DFT results

With DFT (r2SCAN), we obtain for triclinic Cr2Fe6CuTe6 in P-1 a magnetic moment of 1.61 μB per atom.
With optB88-vdW, we obtain for trigonal Zn3Cd3S2Te4 in P3m1 a calculated band gap of 0.00 eV.